First-principles data

- Na2AgCuBr6 (P1, no. 1): r²SCAN+rVV10 E_hull 47 meV atom⁻¹, cohesive energy 2.74 eV/atom, total DOS at the Fermi energy 0.20 per eV per atom, γ_bare 4.7 mJ/(mol K²), mass density 4.40 g/cm3
- CuSc6Se3S2 (C2/m): r2SCAN E_hull 33 meV atom⁻¹, cohesive energy 5.13 eV/atom, total DOS at the Fermi energy 0.33 per eV per atom, γ_bare 9.2 mJ/(mol K²), mass density 4.55 g/cm3
- CaPd3Cu8 (P3m1, no. 156): r2SCAN E_hull 87 meV atom⁻¹, cohesive energy 3.92 eV/atom, total DOS at the Fermi energy 0.34 per eV per atom, γ_bare 9.7 mJ/(mol K²), mass density 8.91 g/cm3
- Y2FeIr2 (Immm, no. 71): r2SCAN E_hull 2 meV atom⁻¹, cohesive energy 6.14 eV/atom, total DOS at the Fermi energy 0.60 per eV per atom, γ_bare 7.05 mJ/(mol K²), mass density 10.38 g/cm3, formation enthalpy with spin-orbit coupling -0.703 eV/atom
- SrRhCuAs2 (I-4m2, no. 119): r2SCAN E_hull 94 meV atom⁻¹, cohesive energy 4.07 eV/atom, total DOS at the Fermi energy 0.61 per eV per atom, γ_bare 7.20 mJ/(mol K²), mass density 6.88 g/cm3
- Ca2PtGa3 (P63/mmc, no. 194): r2SCAN E_hull 16 meV atom⁻¹, cohesive energy 3.84 eV/atom, total DOS at the Fermi energy 0.33 per eV per atom, γ_bare 4.68 mJ/(mol K²), mass density 7.01 g/cm3, formation enthalpy with spin-orbit coupling -0.774 eV/atom
- Ce2AlGe6 (C2/m): r2SCAN E_hull 0.0 meV atom⁻¹, cohesive energy 4.36 eV/atom, total DOS at the Fermi energy 0.38 per eV per atom, γ_bare 8.10 mJ/(mol K²), mass density 6.41 g/cm3
- Tm4PbPo4 (C2/m, no. 12): r²SCAN+rVV10 (remark: 4f levels left out) E_hull 0.0 meV atom⁻¹, total DOS at the Fermi energy 0.06 per eV per atom, γ_bare 1.17 mJ/(mol K²), mass density 9.70 g/cm3, formation enthalpy with spin-orbit coupling -1.067 eV/atom